Q: What does PBEsol give for Y2CuZnAs2O2 [P-4m2] (+2.4% biaxial strain in the (110) plane)?
A: The softest optical mode frequency at q = 0 (negative if unstable) is 46.38 cm-1.

Task: estimate the r2SCAN+rVV10 result for Cd4SeS3 [Pmn21, No. 31].
Answer: C44 13.4 GPa, C55 13.4 GPa and C66 14.5 GPa

Task: estimate the HSE06 result for Sr3MnTiO7 [I4mm].
Answer: calculated Eg^dir 2.00 eV

Q: What does HSE06 give for interstitial zirconium diffusion in zinc telluride (q = +1, unpaired electrons: 3) (remark: The search reached its limit of time before it had tried every likely hop, so a lower path is likelier than usual; If the spin changes on the way, to 1 unpaired electrons, the barrier in r2SCAN could be as low as 1.38 eV; this method missed its lab check)?
A: The 3D migration barrier is 2.14 eV.

Task: estimate the r2SCAN + spin-orbit coupling result for Pt2RuNi8 [P-1, No. 2].
Answer: MAE per unit volume 0.50 MJ/m³, magneto-crystalline anisotropy energy E_MCA 0.045 meV per magnetic atom, magnetocrystalline anisotropy field μ₀H_A 1.6 T, magnetic hardness parameter κ 1.02, theoretical (BH)_max 118 kJ/m³ and spin magnetization μ₀M 0.77 T

Task: estimate the r²SCAN result for Pd2Nb [Immm, No. 71].
Answer: electronic density of states near the Fermi level (within about 0.2 eV) 0.589 states/eV per atom and mean Fermi speed 5.709 10⁵ m/s

Task: estimate the r2SCAN+DMFT at 600 K result for MnLa [Pm-3m, No. 221] (double counting: following, bands: r2scan, kelvin: 600, wavelength: 5000).
Answer: paramagnetic gap from the DMFT optics calculation 0.0 eV, DMFT-calculated reflectivity R at λ = 5000 nm 85 %, DMFT absorption coefficient at 5000 nm 28.3 per μm, DMFT optical spectral weight below 0.5 eV relative to band theory 58 %, α_sol (flat metal surface, DMFT) 41 % and T_vis of a 10 nm metal film from DMFT 31 %

Task: estimate the r²SCAN result for mercury on the gallium site in GaMg2SbN4 [Pmn21, No. 31] (1 in 4).
Answer: unit-cell edge length a 6.668 Å, b 5.914 Å, c-axis lattice parameter 5.361 Å, average bond length at the dopant site (4 nearest neighbors) 2.266 Å and relative variation of the volume per atom 2.948 %

Task: estimate the r²SCAN result for TaTiO4 [Cmmm, No. 65].
Answer: first-neighbor distance r(Ta–O) 1.99 Å and first-neighbor distance r(Ti–O) 2.00 Å

Q: What does r2SCAN+rVV10 give for Bi2GaLa7N2 [I4/mmm, No. 139]?
A: The imaginary part of the interband dielectric function at 0.5 eV is 39, the imaginary part of the interband dielectric function at 0.75 eV is 25, the imaginary part of the interband dielectric function at 1 eV is 21, the imaginary part of the interband dielectric function at 1.25 eV is 18, the imaginary part of the interband dielectric function at 1.5 eV is 15 and the imaginary part of the interband dielectric function at 2 eV is 9.2.

Q: What does r²SCAN give for AlB [R3m]?
A: The unscreened plasma frequency is 8.44 eV, the Fermi-surface rms average of vF is 13.5 ×10⁵ m/s, the product of electrical resistivity ρ and carrier mean free path λ is 9.59 ×10⁻¹⁶ Ω m², the minimum plasma energy ħω_p is 7.98 eV, the max. plasma freq. is 9.28 eV and the electrical resistivity times electron mean free path (ρ·λ) for transport along the best axis is 7.95 ×10⁻¹⁶ Ω m².

Task: estimate the r2SCAN+U result for CsMnCl3·2H2O [Pcca, No. 54].
Answer: rms vibrational amplitude of Cs in the a direction at 298 K 0.196 Å, b-axis RMS displacement of Cs at 298 K 0.182 Å, 298 K rms displacement ⟨u_c²⟩^(1/2) of cesium atoms 0.186 Å, rms vibrational amplitude of Mn in the a direction at 298 K 0.126 Å, b-axis RMS displacement of Mn at 298 K 0.145 Å and 298 K rms displacement ⟨u_c²⟩^(1/2) of manganese atoms 0.142 Å

Task: estimate the r²SCAN result for the (001) surface of CaCo2Si3 [I4/mmm] (no spin).
Answer: γ_surf 1.5 J/m²

Q: What does r²SCAN give for lithium europium tetraphosphate [C2/c, No. 15] (at 600 K)?
A: The median phonon mean free path for heat conduction is 12 nm, the median speed of heat-carrying phonons is 2.8 km s⁻¹ and the median τph (heat carriers) is 3.7 ps.

Task: estimate the r2SCAN+rVV10 result for La6SbAs5 [C2/m, No. 12].
Answer: unscreened plasma frequency 0.50 eV, Fermi-surface rms average of vF 3.04 ×10⁵ m/s, product of electrical resistivity ρ and carrier mean free path λ 663 ×10⁻¹⁶ Ω m², minimum plasma energy ħω_p 0.49 eV, max. plasma freq. 0.50 eV and electrical resistivity times electron mean free path (ρ·λ) for transport along the best axis 655 ×10⁻¹⁶ Ω m²

Task: estimate the r2SCAN+U result for BaMnFeF7 [C2/c].
Answer: C46 -7.2 GPa

Task: estimate the r²SCAN result for SrCa2YS4 [P2/m].
Answer: absorption cross section per particle volume (C_abs/V) for a small sphere immersed in water, 400 to 700 nm 2.7 μm²/μm³ and absorption cross section per particle volume (C_abs/V) for a small sphere immersed in water, 700 to 1350 nm 29 μm²/μm³

Q: What does HSE06 give for Eu2VO8S [I-4m2, No. 119]?
A: The calculated Eg^dir is 0.27 eV.

Task: estimate the r2SCAN+rVV10 result for CoS6F2 [P-1, No. 2].
Answer: Vzz(Co) 9.36 ×10²¹ V/m², cobalt electric field gradient (EFG) asymmetry parameter 0.84, Co quadrupolar coupling constant CQ (absolute value) 95.1 MHz, highest pure quadrupole resonance frequency of cobalt 18.8 MHz, Vzz(F) 8.13 ×10²¹ V/m² and fluorine electric field gradient (EFG) asymmetry parameter 0.43

Q: What does r²SCAN give for MgAu5Al [P4/mmm]?
A: The N(EF) including spin-orbit coupling is 0.35 per eV per atom.

Task: estimate the r²SCAN result for Ga4Ni2Ca3 [C2/m, No. 12].
Answer: bare intraband plasma frequency ħω_p 3.09 eV, lowest principal unscreened plasma frequency 2.12 eV, position of the lowest plasmon resonance 12.91 eV, negative of the ratio of the real to the imaginary part of the permittivity at 633 nm 0.43, percentage of solar radiation absorbed by an opaque slab 40 % and visible light transmission (VLT) through a 10 nm film 31 %

Q: What does HSEsol give for GaMg2Zr [I4/mmm, No. 139] (on the lattice of ZrIn2Ga)?
A: The softest optical mode frequency at q = 0 (negative if unstable) is 120.5 cm-1.

Task: estimate the r2SCAN+rVV10 result for 237Np Mössbauer spectroscopy of Np2MgCs2Se6 [C2/m, No. 12].
Answer: neptunium isomer shift referenced to NpAl2 0.00 mm/s

Q: What does r²SCAN give for Nb3TiZr3N8 [R-3m, No. 166]?
A: The volume is 12 Å3/atom.

Q: What does r²SCAN give for NiK2H6 [Fm-3m, No. 225]?
A: The m*_DOS (electrons) is 1.6 m₀, the effective DOS Nc (T = 300 K) is 4.9e+19 cm^-3, the energy offset of the second conduction band from the first is 2.10 eV and the VB1–VB2 splitting is 0.00 eV.

Task: estimate the r²SCAN result for PtRhTa6 [Pm-3, No. 200].
Answer: 450 nm reflectance 70 %, 550 nm reflectance 63 %, 633 nm reflectance 63 % and 650 nm reflectance 63 %

Task: estimate the r2SCAN+rVV10 with HSE06 band edges result for a cubic lithium chloride (100)/tetragonal AgYTe2(100) stack, coincidence cell 2.
Answer: VBM of LiCl relative to AgYTe2 -3.10 eV and CBM of LiCl relative to AgYTe2 3.36 eV

Task: estimate the r2SCAN+U result for MoP3O9 [Cc].
Answer: calculated bandgap energy 4.5 eV

Task: estimate the r²SCAN result for Sn4Pt2SrBa [Amm2, No. 38].
Answer: bulk modulus 59 GPa

Task: estimate the r2SCAN+rVV10 result for Zn2Ni2SrBaSi2Ge2 [C222, No. 21] (1 + 1 superlattice).
Answer: ΔHf -0.4 eV atom⁻¹

Task: estimate the r2SCAN with HSE06 band edges result for fluorine on the oxygen site in V2Bi4O11 [Cm, No. 8] (site 4b at 0.32 0.25 0.71, in the growth that favours it most) (remark: further charges may be stable; The perfect crystal gains by a distortion that a defect or a carrier set off in another calculation, so it is probably unstable at 0 K, and these numbers are for the undistorted form).
Answer: formation energy (charge +1, Fermi level at VBM) -1.94 eV and formation energy (charge 0, Fermi level at VBM) 0.77 eV

Q: What does r2SCAN+rVV10 give for holmium(III) sulfide (0001) [R-3c, No. 167] (remark: 4f levels left out)?
A: The surface ionisation energy is 7.7 eV.